Calculated properties

compound & space group & system & functional & remark & result \\
\hline
chalcopyrite GaAgTe$_2$ & - & applied [100]–[001] shear of +1.2% & r2SCAN & without LO-TO splitting & top optical phonon 201 cm⁻¹ \\
CuNpF₆ & P1̄, no. 2 & - & r2SCAN shifted to the HSE06 gap & - & refractive index at long wavelengths 1.59; electronic permittivity 2.53; refractive index at 589 nm 1.62; birefringence at long wavelengths 0.060; birefringence at 589 nm 0.084; Abbe number 21 \\
CeSiO4 & I41/amd & Pr on Ce's site & r2SCAN with HSE06 band edges & further charges may be stable; 4f levels left out & transition level above valence band (0/-1) 0.45 eV; transition level below conduction band (0/-1) 2.73 eV \\
Zr$_2$InTe$_4$ & P2/m & - & r2SCAN+rVV10 & - & bulk modulus 28 GPa \\
Ni$_2$Se$_3$ & Cmcm & - & HSE06 & - & computed smallest direct gap 1.464 eV; median energy of the optical transitions 3.402 eV \\
Zn2GeSiN4 & P21 & Si on Ge's site, in equilibrium with the phases into which the crystal would decompose & r2SCAN with HSE06 band edges & - & formation energy with Fermi level at valence band top (charge 0) -0.10 eV \\
AuPt$_2$Te$_3$ & P-3m1 & - & r2SCAN & - & shear modulus 20.5 GPa; Young's modulus 55.9 GPa; Poisson ratio 0.36; density 11.3 g/cm³; hydrostatic bulk modulus 66.1 GPa; universal anisotropy index 1.3 \\
InPt$_2$Sb & Pbcm & - & HSE06 & - & computed band gap with spin-orbit coupling 0.00 eV \\
AlCu$_2$BS$_4$ & I-4 & (1 1 0) surface plane & r2SCAN+rVV10 & - & surface energy 1.31 J/m² \\
K5TcO4F2 & Amm2 & - & r2SCAN & - & mean spins with what they induce (Tc) 2 μB \\
GaAl$_2$SrSi & I4mm & - & rev-vdW-DF2 & - & computed band gap 0.00 eV \\
UY$_4$As$_5$ & I4/m & - & r2SCAN & - & states at Fermi level with spin-orbit coupling 0.39 per eV per atom \\